When GaAlNP (R3m) is calculated with r2SCAN+rVV10 (remark: doubtful: it includes the strain energy of another functional's geometry), the heat of formation is -0.5 eV atom⁻¹.

We ran rev-vdW-DF2 on CsYCdSe₃ (Cmcm) and found that its heat of formation is -1.4 eV atom⁻¹.

We ran DFT-LDA on Ta₃Nb₂CrC₆ (P3m1) (remark: doubtful: it includes the strain energy of another functional's geometry) and found that its heat of formation is -0.5 eV atom⁻¹.

When MoSn₃As₆ (Cmmm) is calculated with r2SCAN+rVV10, the heat of formation is -0.1 eV atom⁻¹.

When MgCu₄In (F-43m) is calculated with GGA-PBEsol, the heat of formation is -0.1 eV atom⁻¹.

When La₂HgO₂ (I4/mmm) is calculated with r2SCAN meta-GGA, the heat of formation is -2.7 eV atom⁻¹.

We ran r2SCAN meta-GGA on Ti₅NbC₃ (C2/m) and found that its heat of formation is -0.7 eV atom⁻¹.

We ran r2SCAN meta-GGA on Nd₃TaO₇ (Cmcm) and found that its heat of formation is -3.6 eV atom⁻¹.

We ran r2SCAN meta-GGA on Ti3In (I4/mmm) (no spin) and found that its heat of formation is -0.2 eV atom⁻¹.

We ran r2SCAN meta-GGA on YCu2Sn2 (P4/nmm) and found that its heat of formation is -0.4 eV atom⁻¹.

We ran SevenNet-l3i5+D3(BJ) (machine-learned potential) on YCd₂PO₆ (R-3) and found that its heat of formation is -2.0 eV atom⁻¹.

We ran DFT-LDA on YGaO₂S (P4mm) and found that its heat of formation is -2.6 eV atom⁻¹.

When Sr₂CaAu (P4mm) is calculated with r2SCAN meta-GGA, the heat of formation is -0.4 eV atom⁻¹.

When La2Pd6Al (P-3m1) is calculated with r2SCAN meta-GGA, the heat of formation is -0.9 eV atom⁻¹.

When Zr₂TeI₂ (P6₃/mmc) is calculated with rev-vdW-DF2, the heat of formation is -0.9 eV atom⁻¹.

We ran r2SCAN meta-GGA on Y8MgNi2Al (Imm2) and found that its heat of formation is -0.3 eV atom⁻¹.

We ran r2SCAN+rVV10 on Fr₃Ag₂Br₇ (I4/mmm) and found that its heat of formation is -1.2 eV atom⁻¹.

When zirconium triselenide (P2₁/m) is calculated with PBE0, the heat of formation is -1.2 eV atom⁻¹.

When a randomly substituted solid solution of Bi₄Sb₄Te₉ (R-3m) is calculated with r2SCAN+rVV10, the heat of formation is -0.2 eV atom⁻¹.

We ran r2SCAN meta-GGA on MgAuGa (P-62m) and found that its heat of formation is -0.4 eV atom⁻¹.

When Y₃BiO₆ (P-1) is calculated with r2SCAN+rVV10, the heat of formation is -3.2 eV atom⁻¹.

We ran r2SCAN meta-GGA on Al4Nb3O14 (P-1) and found that its heat of formation is -2.9 eV atom⁻¹.

When ordered Hg₀.₅Zn₀.₅Se (Cm) is calculated with r2SCAN+SOC, the heat of formation is -0.6 eV atom⁻¹.

We ran r2SCANh on Sr9Ga20O34Cl10 (P-3) and found that its heat of formation is -2.4 eV atom⁻¹.

We ran r2SCAN+rVV10 on CoGaSe₃ (R-3m) and found that its heat of formation is -0.4 eV atom⁻¹.

When niobium monoxide (P4/nmm) is calculated with r2SCAN meta-GGA, the heat of formation is -1.9 eV atom⁻¹. When NbO (Pm-3m) is measured, the formation enthalpy is -418.2 kJ/mol (298 K).

When Li14MnCuO9 (P3) is calculated with r2SCAN meta-GGA (remark: doubtful: the run may have ended in a false, metastable or unconverged electronic or spin state), the heat of formation is -1.8 eV atom⁻¹.

We ran r2SCAN meta-GGA on Sr₄Ce₃NpN₈ (R-3m) and found that its heat of formation is -1.4 eV atom⁻¹.

When LaMgZn₂ (Fm-3m) is calculated with r2SCAN meta-GGA, the heat of formation is -0.3 eV atom⁻¹.

When Y₃TeO₇ (Cmcm) is calculated with r2SCAN meta-GGA, the heat of formation is -3.0 eV atom⁻¹.

We ran GGA-PBEsol on PtCo2Ni2Si10 (R3m) and found that its heat of formation is -0.5 eV atom⁻¹.

We ran r2SCAN meta-GGA on C₄N₅Te₃ (P-1) (remark: doubtful: it includes the strain energy of another functional's geometry) and found that its heat of formation is 0.6 eV atom⁻¹.